Simulation summary

## ordered Ba₀.₅Sr₀.₅Te₂ [P4/nbm]
HSE06 with spin–orbit coupling results
intrinsic Seebeck coefficient along the a axis at 900 K: 0 μV/K